Simulation summary

crystal; space group; functional; conventional cell volume (Z = 2) [Å³]
PdS₆Ta₂; No. 12; r²SCAN; 369.7